Simulation summary

BiAuPd6 (No. 225) by r2SCAN => volume of the conventional unit cell (Z = 4) 521.3 Å³, volume per atom 16.29 Å³
Al5InN6 (No. 157) by r2SCAN => volume of the conventional unit cell (Z = 1) 133.7 Å³
CoCeSi (No. 129) by PBEsol => volume of the conventional unit cell 104.3 Å³, number of formula units Z 2, volume per atom 17.39 Å³
GaCaAsO (No. 186) by SevenNet-l3i5 (machine-learned potential) => volume of the conventional unit cell (Z = 2) 153.5 Å³